First-principles data

formula; symmetry; case; method; result
Ti2NiP5; Pnma; (1 0 0)-oriented surface, terminated by P over P and TiNi; DFT (r2SCAN); Δz of surface P (positive away from the slab center) -0.74 Å
ordered Ba0.75Sr0.05Ca0.2; P4/mmm; (1 1 5)-oriented surface, terminated by Ba15SrCa4 over Ba15SrCa4; DFT (r2SCAN); Δz of surface Sr (positive away from the slab center) 0.20 Å
D03 trimanganese silicide; -; (1 1 0)-oriented surface, terminated by Mn3Si over Mn3Si; DFT (r2SCAN); "Δz of surface Mn (positive away from the slab center) 0.11 Å; Δz of surface Si (positive away from the slab center) 0.04 Å"
AuIn2; Fm-3m; (100) surface, ending in half a plane of Au over 2 In; DFT (r2SCAN); Δz of surface Au (positive away from the slab center) -0.63 Å